Simulation summary

[r2SCAN] tetragonal Pd4Co5 (I4/mmm): theoretical VBM–CBM gap = 0.00 eV
[r2SCAN+rVV10] Fm-3m PtSn2(110) on Pnma LaScO3(001), fit 2: minimum interfacial distance = 2.12 Å, interfacial dipole energy = 1.53 eV
[PBEsol] tetragonal AgPt8 (I4/mmm) (remark: without LO-TO splitting): maximum zone-center phonon frequency (no LO-TO splitting) = 194 cm⁻¹
[r2SCAN+D3(BJ)-ATM] trigonal ZnRa2F6 (P-3m1): lowest optical-branch frequency at the BZ center (negative for an imaginary mode) = 82.99 cm⁻¹, ε∞ (isotropic average) = 2.618, orientationally averaged refractive index in the long-wavelength limit = 1.618, optical birefringence (extraordinary minus ordinary) = -0.010
[r2SCAN+rVV10] orthorhombic ordered BaSe0.25S0.75 (Cmmm): average on-site force constant of Ba = 72 N/m, average on-site force constant of Se = 67 N/m, average on-site force constant of S = 59 N/m
[r2SCAN+rVV10] monoclinic TeO3 (C2/m): hole effective mass at 32 degrees from the direction perpendicular to the ab plane = 2.1 m_0, mh* (∥ b) = 5.2 m_0, hole mass 32° off the a-axis = 9.3 m_0
[HSE06] monoclinic Be2MgS3 (Cc): theoretical VBM–CBM gap = 4.11 eV
[r2SCAN+rVV10] trigonal CaLi2Si4S4(0001) surface (P-3m1): valence band maximum below the vacuum level = 3.59 eV